{"formula": "orthorhombic La2ZnSe", "sg": "No. 63", "xc": "r2SCAN+rVV10", "cell volume per atom [Å^3/atom]": 28.2}
{"formula": "Y3RuI3", "sg": "P21/m", "xc": "r2SCAN+rVV10", "elastic tensor component C11 [GPa]": 54.7, "elastic tensor component C12 [GPa]": 20.6, "elastic tensor component C13 [GPa]": 14.5, "elastic tensor component C22 [GPa]": 66.6, "elastic tensor component C23 [GPa]": 18.6, "elastic tensor component C33 [GPa]": 54.4}
{"formula": "triclinic ZnCo2SbO6", "sg": "No. 1", "case": "at 300 K", "xc": "r2SCAN+U", "lattice thermal conductivity (κ_l) along [100] [W m⁻¹ K⁻¹]": 6.5, "lattice thermal conductivity along the b axis [W m⁻¹ K⁻¹]": 6.8, "lattice thermal conductivity κ_l in the c direction [W m⁻¹ K⁻¹]": 5.8}
{"formula": "tetragonal Ti2OsPtSb2", "sg": "No. 122", "xc": "DFT-r2SCAN", "mean Bader basin volume V_Bader of Ti [Å^3]": 10.9, "mean Bader basin volume V_Bader of Os [Å^3]": 24.4, "mean Bader basin volume V_Bader of Pt [Å^3]": 25.0, "mean Bader basin volume V_Bader of Sb [Å^3]": 23.0}
{"formula": "YAgF4", "sg": "I41/amd", "xc": "DFT-r2SCAN", "electron density-of-states effective mass [m0]": 0.57, "effective density of states in the conduction band at room temperature [per cm³]": 1.1e+19, "CB1–CB2 separation [eV]": 2.14, "m_h* [m0]": 10, "valence band DOS mass [m0]": 9.6, "VB effective density of states at room temperature [per cm³]": 7.5e+20}
{"formula": "triclinic C16H38I2N4O2", "sg": "No. 2", "xc": "r2SCAN+rVV10", "K/μ": 2.10, "speed of longitudinal sound waves [km/s]": 3.52, "speed of sound (transverse waves) [km/s]": 1.90, "mean acoustic wave velocity [km/s]": 2.12, "Debye temperature [K]": 307, "minimum lattice thermal conductivity κ_min [W m⁻¹ K⁻¹]": 0.97}
{"formula": "tetragonal Ba2PdPt4Ge3", "sg": "No. 115", "xc": "DFT-r2SCAN", "V_zz(Ba) [×10²¹ V/m²]": -1.94, "EFG asymmetry (Ba)": 0.33, "Ba quadrupolar coupling magnitude [MHz]": 11.1, "highest zero-field quadrupole resonance frequency of the Ba nuclei [MHz]": 5.64, "EFG asymmetry (Pd)": 0.00}
{"formula": "tetragonal CdBeTe2", "sg": "No. 122", "case": "antisite tellurium on the cadmium sublattice", "xc": "r2SCAN+rVV10 with HSE06 band edges", "ε(2+/+) − E_v [eV]": 0.10, "E_c − ε(2+/+) [eV]": 2.63, "ε(+/0) − E_v [eV]": 0.57, "donor ionization energy (+/0) [eV]": 2.16, "acceptor ionization energy (0/-) [eV]": 1.53, "E_c − ε(0/-) [eV]": 1.20}